Computed values

We ran HSE06 on Ti2FePt9 [P4/mmm, tetragonal] (remark: not the ground state) and found that its enthalpy of formation is -0.85 eV per atom.
When InAl2CrS6 [C2/c, monoclinic] is calculated with r²SCAN + spin-orbit coupling, the MAE density is 0.013 MJ/m³, the magnetocrystalline anisotropy (MCA) is 0.017 meV per magnetic atom and the total spin magnetisation (μ₀M_spin) is 0.17 T.
We ran r²SCAN+rVV10 on Ce7CoBr12 [P1, triclinic] and found that its hull distance is 18 meV/atom, its cohesive energy per atom is 4.44 eV per atom and its theoretical density is 4.96 g cm⁻³.
We ran rVV10 on C46H26Br6N8O12 [P-1, triclinic] and found that its length of lattice vector a is 9.962 Å, its lattice constant b is 10.10 Å, its lattice constant c is 12.02 Å, its theoretical density is 2.035 g cm⁻³, its average distance from each atom to its closest neighbor is 1.223 Å and its shortest bond length from C to its first coordination sphere is 1.086 Å.
We ran r²SCAN on YTiNbO6 [P21/c] and found that its Bader partial charge averaged over Y sites is 2.30 e, its Bader partial charge averaged over Ti sites is 2.33 e, its Bader partial charge averaged over Nb sites is 2.86 e and its Bader partial charge averaged over O sites is -1.25 e.
When the F self-interstitial in WOF4 [I4, tetragonal] is calculated with r²SCAN+rVV10 with HSE06 band edges, the emission linewidth at 300 K for hole capture by the -1 charge state is 0.70 eV.
When YPd2Sn4 [Pnma, orthorhombic] is calculated with r²SCAN, the plasma energy is 2.70 eV, the √⟨v_F²⟩ is 4.14 ×10⁵ m/s, the ρ_0λ product is 30.3 ×10⁻¹⁶ Ω m², the lowest plasma frequency ω_p is 2.29 eV, the largest principal plasma frequency is 3.22 eV and the resistivity–mean free path product along the best axis is 21.7 ×10⁻¹⁶ Ω m².
When BaAlAsPO8 [P3m1, trigonal] is calculated with r²SCAN, the N(E) within ~0.4 eV of E_F is 0.528 states/eV per atom.